We ran DFT-r2SCAN on the Hf2NiGa3(31-2) surface (space group No. 8) (NSP calculation) and found that its specific surface energy is 1.71 J m⁻². When the Nb2Tc2C3(101) surface (space group No. 12) is calculated with DFT-PBEsol, the specific surface energy is 2.17 J m⁻². When the NaAlTe2(110) surface (space group No. 122) is calculated with DFT-r2SCAN, the specific surface energy is 0.34 J m⁻². When the (21-31) surface of TaS (space group P-6m2) is calculated with DFT-r2SCAN, the specific surface energy is 0.72 J m⁻². We ran DFT-r2SCAN on the Mg2In6Sn(001) surface (space group No. 2) and found that its specific surface energy is 0.48 J m⁻². We ran r²SCAN+rVV10 on the NiS6F2(11-1) surface (space group No. 12) (2 S termination above F) and found that its specific surface energy is 0.17 J m⁻². When the MnTi2O4(110) surface (space group No. 88) is calculated with r²SCAN+U+rVV10, the specific surface energy is 1.45 J m⁻². When the Li2PtIn(331) surface (space group No. 216) is calculated with DFT-PBEsol, the specific surface energy is 0.99 J m⁻². We ran DFT-HSE06 on the Co2Se3(0001) surface (space group No. 167) (t_film = 5.2 Å) (remark: doubtful: it includes the strain energy of another functional's geometry) and found that its specific surface energy is 0.58 J m⁻². We ran DFT-r2SCAN on the Dy3GaS6(010) surface (space group No. 36) (2 S termination above S) and found that its specific surface energy is 0.97 J m⁻². We ran DFT-r2SCAN on the (101) surface of BaCu2O2 (space group I41/amd) (ending in half a plane of Cu over BaO) and found that its specific surface energy is 0.84 J m⁻². When the (301) surface of In2GeS4 (space group Pnma) (ending in 2 S over 2 S and In) is calculated with DFT-r2SCAN, the specific surface energy is 0.25 J m⁻².